- ottemannite Sn2S3: optB88-vdW unit cell volume 484.6 Å³, number of atoms in the cell 20
- Al35VN36 (space group P3m1): r2SCAN unit cell volume 752.4 Å³, number of formula units Z 1
- IrAu7 (space group Fm-3m): PBEsol unit cell volume 538.5 Å³, number of formula units Z 4
- CdI2-type FeBr2 (space group P-3m1): rev-vdW-DF2 unit cell volume (Z = 1) 72.64 Å³
- antifluorite K2ReBr6 (space group Fm-3m): PET-OMat-S (machine-learned potential) (remark: not the ground state) unit cell volume (Z = 4) 1209 Å³
- ordered AgSn0.5Ge0.5Br3 (space group R3): r2SCAN unit cell volume (hexagonal axes, 30 atoms) 972.9 Å³, volume per atom 32.43 Å³
- Rh5Cu2 (space group Immm): PET-OMat-S (machine-learned potential) unit cell volume 189.2 Å³, number of atoms in the cell 14
- CsKZnSiTe4 (space group I222): PBEsol unit cell volume 529.6 Å³, number of formula units Z 2
- ordered Hf0.5Ti0.5Si2 (space group C2/m): PET-MAD-S 1.6 (machine-learned potential) unit cell volume 364.0 Å³, number of atoms in the cell 24
- V2BeBP (space group P-6m2): r2SCAN unit cell volume 52.25 Å³, number of formula units Z 1
- VNi6Ga (space group P4/mmm): r2SCAN unit cell volume 87.36 Å³, number of formula units Z 1
- Co5Si2B (space group I4/mcm): r2SCAN unit cell volume (Z = 4) 317.1 Å³